DFT results

Q: What does r2SCAN+rVV10 with HSE06 band edges give for the AlInP2(100) (P-4m2) [zincblende (110)]/YSF(10-10) (P63/mmc) interface?
A: The valence band offset (AlInP2 relative to YSF) is 0.922 eV and the conduction band offset (AlInP2 relative to YSF) is -0.425 eV.

Task: estimate the r2SCAN+rVV10 with HSE06 band edges result for the BeO(10-10) (P63mc)/MnO2(101) (P42/mnm) interface.
Answer: valence band offset (BeO relative to MnO2) -0.57 eV and conduction band offset (BeO relative to MnO2) 7.25 eV

Task: estimate the r2SCAN+rVV10 with HSE06 band edges result for P-3m1 MgCl2(0001) on R-3m LiRhO2(0001).
Answer: valence band offset (MgCl2 relative to LiRhO2) -5.09 eV and conduction band offset (MgCl2 relative to LiRhO2) -1.47 eV

Q: What does r2SCAN+rVV10 with HSE06 band edges give for I-43m Li3NbO4(100) on P4mm PbTiO3(210)?
A: The valence band offset (Li3NbO4 relative to PbTiO3) is -1.72 eV and the conduction band offset (Li3NbO4 relative to PbTiO3) is 0.906 eV.

Q: What does r2SCAN+rVV10 with HSE06 band edges give for the SrMnO3(111) (Pm-3m)/Al2O3(01-12) (R-3c) interface?
A: The valence band offset (SrMnO3 relative to Al2O3) is 1.28 eV and the conduction band offset (SrMnO3 relative to Al2O3) is -4.96 eV.

Q: What does r2SCAN+rVV10 with HSE06 band edges give for the La2O2Te(103) (I4/mmm)/InP(110) (F-43m) interface?
A: The valence band offset (La2O2Te relative to InP) is 0.320 eV and the conduction band offset (La2O2Te relative to InP) is 1.56 eV.

Task: estimate the r2SCAN+rVV10 with HSE06 band edges result for the MgTe(10-10) (P63mc)/Ca4P2O(001) (I4/mmm) interface.
Answer: valence band offset (MgTe relative to Ca4P2O) -0.75 eV and conduction band offset (MgTe relative to Ca4P2O) 0.32 eV

Task: estimate the r2SCAN+rVV10 with HSE06 band edges result for the Y2SiO5(20-1) (C2/c)/CaSO4(001) (Cmcm) interface.
Answer: valence band offset (Y2SiO5 relative to CaSO4) 0.85 eV and conduction band offset (Y2SiO5 relative to CaSO4) -0.80 eV

Task: estimate the r2SCAN+rVV10 with HSE06 band edges result for the LaOF(001) (P4/nmm)/BaTiO3(100) (P4mm) interface.
Answer: valence band offset (LaOF relative to BaTiO3) 0.803 eV and conduction band offset (LaOF relative to BaTiO3) 3.91 eV

Q: What does r2SCAN+rVV10 with HSE06 band edges give for the PdS2(001) (Pbca)/SiB3(110) (Imma) interface?
A: The valence band offset (PdS2 relative to SiB3) is 0.52 eV and the conduction band offset (PdS2 relative to SiB3) is -0.77 eV.

Q: What does r2SCAN+rVV10 with HSE06 band edges give for the ZnS(110) (F-43m)/AlP(110) (F-43m) interface?
A: The valence band offset (ZnS relative to AlP) is -0.637 eV and the conduction band offset (ZnS relative to AlP) is 0.502 eV.

Q: What does r2SCAN+rVV10 with HSE06 band edges give for the Al4C3(0001) (R-3m)/AuBr(001) (P42/ncm) interface?
A: The valence band offset (Al4C3 relative to AuBr) is 1.00 eV and the conduction band offset (Al4C3 relative to AuBr) is 0.64 eV.

Q: What does r2SCAN+rVV10 with HSE06 band edges give for the MgMoN2(10-10) (P63/mmc)/CuInSe2(103) (I-42d) interface?
A: The valence band offset (MgMoN2 relative to CuInSe2) is 0.886 eV and the conduction band offset (MgMoN2 relative to CuInSe2) is 1.42 eV.

Q: What does r2SCAN+rVV10 with HSE06 band edges give for Fm-3m KCl(100) on Fdd2 Ba3P4(010)?
A: The valence band offset (KCl relative to Ba3P4) is -4.37 eV and the conduction band offset (KCl relative to Ba3P4) is 1.16 eV.

Q: What does r2SCAN+rVV10 with HSE06 band edges give for Fm-3m Na2O(111) on I41/amd HfSiO4(100)?
A: The valence band offset (Na2O relative to HfSiO4) is 2.44 eV and the conduction band offset (Na2O relative to HfSiO4) is -1.26 eV.

Task: estimate the r2SCAN+rVV10 with HSE06 band edges result for the GaGeTe(0001) (R-3m)/BaSnO3(100) (Pm-3m) interface.
Answer: valence band offset (GaGeTe relative to BaSnO3) 1.79 eV and conduction band offset (GaGeTe relative to BaSnO3) 0.00670 eV

Task: estimate the r2SCAN+rVV10 with HSE06 band edges result for I4/mmm Ba2SnO4(001) on F-43m ScPtSb(100).
Answer: valence band offset (Ba2SnO4 relative to ScPtSb) -2.32 eV and conduction band offset (Ba2SnO4 relative to ScPtSb) 1.33 eV

Task: estimate the r2SCAN+rVV10 with HSE06 band edges result for Imma Zn2SnO4(101) [spinel (111)] on I41/amd TaBO4(100).
Answer: valence band offset (Zn2SnO4 relative to TaBO4) 1.57 eV and conduction band offset (Zn2SnO4 relative to TaBO4) -0.909 eV

Q: What does r2SCAN+rVV10 with HSE06 band edges give for the CsGeI3(11-20) (R3m)/InGaSb2(001) (P-4m2) [zincblende (100)] interface?
A: The valence band offset (CsGeI3 relative to InGaSb2) is -1.17 eV and the conduction band offset (CsGeI3 relative to InGaSb2) is -0.22 eV.

Q: What does r2SCAN+rVV10 with HSE06 band edges give for the PbTe(111) (Fm-3m)/MoSe2(0001) (P63/mmc) interface?
A: The valence band offset (PbTe relative to MoSe2) is 0.806 eV.

Q: What does r2SCAN+rVV10 with HSE06 band edges give for the LaCuOS(001) (P4/nmm)/Pr2O2Se(01-11) (P-3m1) interface (remark: 4f levels left out)?
A: The valence band offset (LaCuOS relative to Pr2O2Se) is 0.78 eV and the conduction band offset (LaCuOS relative to Pr2O2Se) is 0.63 eV.

Q: What does HSE give for the CuInTe2(001) (I-42d)/ZnTe(100) (F-43m) interface, coincidence cell 2 (remark: not checked against measurements)?
A: The valence band offset (CuInTe2 relative to ZnTe) is 0.52 eV and the conduction band offset (CuInTe2 relative to ZnTe) is -0.69 eV.

Task: estimate the r2SCAN+rVV10 result for the MgSiAs2(001) (I-42d)/InGaAs2(001) (P-4m2) [zincblende (100)] interface, coincidence cell 2 (remark: not checked against measurements).
Answer: valence band offset (MgSiAs2 relative to InGaAs2) -0.41 eV and conduction band offset (MgSiAs2 relative to InGaAs2) 0.79 eV

Q: What does r2SCAN+rVV10 with HSE06 band edges give for Pm-3m TlCl(100) on Cmcm Ta3N5(110)?
A: The valence band offset (TlCl relative to Ta3N5) is 0.0983 eV and the conduction band offset (TlCl relative to Ta3N5) is 0.129 eV.

Task: estimate the r2SCAN+rVV10 with HSE06 band edges result for the Sb2S3(100) (Pnma)/Si3N4(10-10) (P31c) interface.
Answer: valence band offset (Sb2S3 relative to Si3N4) 0.34 eV and conduction band offset (Sb2S3 relative to Si3N4) -4.02 eV

Q: What does r2SCAN+rVV10 with HSE06 band edges give for P42/mnm SnO2(100) on P4/nmm LaOF(100)?
A: The valence band offset (SnO2 relative to LaOF) is -0.67 eV and the conduction band offset (SnO2 relative to LaOF) is -4.21 eV.

Task: estimate the r2SCAN+rVV10 with HSE06 band edges result for the Bi2Te3(0001) (R-3m)/GeO2(101) (P42/mnm) interface.
Answer: valence band offset (Bi2Te3 relative to GeO2) 2.97 eV

Q: What does r2SCAN+rVV10 with HSE06 band edges give for the NdScO3(100) (Pnma)/SrTiO3(110) (Pm-3m) interface (remark: 4f levels left out)?
A: The valence band offset (NdScO3 relative to SrTiO3) is -0.240 eV and the conduction band offset (NdScO3 relative to SrTiO3) is 2.54 eV.

Task: estimate the r2SCAN+rVV10 with HSE06 band edges result for the YNiBi(110) (F-43m)/AlSb(110) (F-43m) interface.
Answer: valence band offset (YNiBi relative to AlSb) 1.09 eV and conduction band offset (YNiBi relative to AlSb) -0.250 eV

Q: What does r2SCAN+rVV10 with HSE06 band edges give for the PrOBr(001) (P4/nmm)/HgCdTe2(001) (P-4m2) [zincblende (100)] interface (remark: 4f levels left out)?
A: The valence band offset (PrOBr relative to HgCdTe2) is -2.78 eV and the conduction band offset (PrOBr relative to HgCdTe2) is 2.17 eV.

Task: estimate the r2SCAN+rVV10 with HSE06 band edges result for the SnSe(010) (Cmcm)/AgSbF6(100) (Ia-3) interface.
Answer: valence band offset (SnSe relative to AgSbF6) 2.68 eV and conduction band offset (SnSe relative to AgSbF6) -0.17 eV

Task: estimate the r2SCAN+rVV10 with HSE06 band edges result for Pnna BiTaO4(010) on Pnma YScO3(110).
Answer: valence band offset (BiTaO4 relative to YScO3) 0.57 eV and conduction band offset (BiTaO4 relative to YScO3) -1.51 eV